Calculations on the GaN/a-Si0.9Ba0.1O1.63N0.18 interface with dielectric-dependent PBE0 (remark: a learned potential made the glass) yield a calculated dielectric film band gap (Eg) of 7.302 eV.